According to r²SCAN, orthorhombic Sr$_2$LaCu$_2$GaO$_7$ (space group Ima2) has a Sr RMS displacement per axis at 298 K of 0.088 angstrom, a La RMS displacement per axis at 298 K of 0.067 angstrom, a Cu RMS displacement per axis at 298 K of 0.072 angstrom, a Ga RMS displacement per axis at 298 K of 0.073 angstrom and an O RMS displacement per axis at 298 K of 0.091 angstrom.